{"compound": "CdHgSTe", "space_group": "R3m", "method": "Stillinger-Weber (force field)", "cell volume (hexagonal axes, 12 atoms) [Å³]": 349.4}
{"compound": "hexagonal BN", "method": "rVV10", "unit cell volume (4 atoms) [Å³]": 36.38}
{"compound": "Cu2HgSiSeS3", "space_group": "Pmn2_1", "method": "HSE06 hybrid DFT", "cell volume (Z = 2) [Å³]": 324.8}
{"compound": "Cu2TaIr3S8", "space_group": "I-42m", "method": "HSE06 hybrid DFT", "volume of the conventional unit cell (Z = 8) [Å³]": 1941}
{"compound": "Pt2Si", "space_group": "Pnma", "method": "PET-OMat-S (machine-learned potential)", "unit cell volume [Å³]": 180.0, "number of formula units Z": 4, "volume per atom [Å³]": 15.00}
{"compound": "Sr2HfPbO6", "space_group": "R3", "method": "r2SCAN meta-GGA", "remark": "doubtful", "unit cell volume (hexagonal axes, Z = 3) [Å³]": 425.8}
{"compound": "CaGd3Tb4N8", "space_group": "I4/mmm", "method": "r2SCAN meta-GGA", "unit-cell volume [Å³]": 483.2, "number of atoms in the cell": 32}
{"compound": "Sr2SeS", "space_group": "P4/mmm", "method": "DFT (PBE)", "cell volume V (4 atoms) [Å³]": 118.4, "volume per atom [Å³]": 29.59}
{"compound": "ZrSiO4", "space_group": "P321", "method": "DFT (PBE)", "unit cell volume [Å³]": 250.5, "number of formula units Z": 2}
{"compound": "wüstite (FeO)", "method": "PET-OMat-S (machine-learned potential)", "cell volume (Z = 4) [Å³]": 84.72, "volume per atom [Å³]": 10.59}
{"compound": "RuPtGa2", "space_group": "P4/mmm", "method": "r2SCAN meta-GGA", "unit cell volume (Z = 1) [Å³]": 56.00, "volume per atom [Å³]": 14.00}
{"compound": "LuF3", "space_group": "P-3m1", "method": "PBEsol+D3(BJ)", "unit cell volume [Å³]": 54.24, "number of formula units Z": 1, "volume per atom [Å³]": 13.56}
{"compound": "SrAl2S4", "space_group": "I422", "method": "DFT-LDA", "cell volume V (14 atoms) [Å³]": 306.2}
{"compound": "GaAs", "method": "HSE06+D3", "unit cell volume [Å³]": 176.6, "number of atoms in the cell": 8, "volume per atom [Å³]": 22.08}
{"compound": "Sr2CuWO6", "space_group": "I4/m", "method": "SevenNet-0 (machine-learned potential)", "volume of the conventional unit cell (Z = 2) [Å³]": 259.1, "volume per atom [Å³]": 12.96}
{"compound": "PrCoAl4", "space_group": "Pmma", "method": "DFT (PBE)", "unit cell volume [Å³]": 215.3, "number of atoms in the cell": 12}
{"compound": "La4NiCl5", "space_group": "Immm", "method": "r²SCAN+rVV10", "conventional cell volume [Å³]": 545.8, "number of formula units Z": 2}
{"compound": "InAl3Sb4", "space_group": "P-4m2", "method": "DFT-LDA", "unit cell volume [Å³]": 239.4, "number of atoms in the cell": 8}
{"compound": "CuAl", "space_group": "P4/mmm", "method": "r2SCAN meta-GGA", "cell volume V [Å³]": 25.84, "number of formula units Z": 1}
{"compound": "Sc2InSe", "space_group": "R-3m", "method": "r2SCAN meta-GGA", "conventional cell volume (hexagonal axes) [Å³]": 268.8, "number of formula units Z": 3, "volume per atom [Å³]": 22.40}
{"compound": "BaC4", "space_group": "Cmcm", "method": "r2SCAN meta-GGA", "unit cell volume (Z = 4) [Å³]": 301.2}
{"compound": "Zr3SnO8", "space_group": "P-43m", "method": "MACE-MPA-0 (machine-learned potential)", "unit-cell volume [Å³]": 140.4, "number of atoms in the cell": 12}
{"compound": "KLiWCl6", "space_group": "F-43m", "method": "SevenNet-l3i5 (machine-learned potential)", "cell volume [Å³]": 946.1, "number of formula units Z": 4, "volume per atom [Å³]": 26.28}
{"compound": "CaNiGa4", "space_group": "Pmma", "method": "r2SCAN meta-GGA", "unit cell volume (12 atoms) [Å³]": 206.5}